Simulation summary

GFN1-xTB (tight binding) gives GeSi6C (P3m1) a unit-cell volume of 156.6 Å³ and a number of atoms in the cell of 8. r2SCAN+rVV10 gives 1T-NbTe2 (P-3m1) a unit-cell volume (3 atoms) of 81.66 Å³. DFT-r2SCAN predicts that ZnInAsTe (No. 160) has a unit-cell volume (hexagonal axes, Z = 3) of 343.2 Å³. DFT-r2SCAN predicts that GaSnI4 (C2/m) has a unit-cell volume (Z = 4) of 1043 Å³. PET-OMat-S (machine-learned potential) gives FeCd13 (No. 12) a unit-cell volume (Z = 2) of 610.4 Å³ and a volume per atom of 21.80 Å³. r2SCAN+U gives NaFeF4 (Cmmm) a unit-cell volume of 154.1 Å³ and a number of atoms in the cell of 12. DFT-r2SCAN predicts that MnPdAs (No. 216) has a unit-cell volume (12 atoms) of 212.4 Å³ and a volume per atom of 17.70 Å³. EAM (force field) predicts that Co10AgPd3 (No. 6) has a unit-cell volume of 176.0 Å³ and a number of atoms in the cell of 14. MACE-MPA-0 (machine-learned potential) predicts that ordered Hf0.75Ti0.25Se2 (No. 25) has a unit-cell volume (12 atoms) of 365.0 Å³. DFT-PBEsol gives beta′-TiNi2Al a unit-cell volume (Z = 4) of 198.0 Å³. HSE03 predicts that In2Al2N3P (No. 8) has a unit-cell volume of 240.6 Å³ and a number of atoms in the cell of 16. DFT-PBE predicts that Cd2Sn2AsP3 (P1) has a unit-cell volume of 215.5 Å³, a number of formula units Z of 1 and a volume per atom of 26.94 Å³.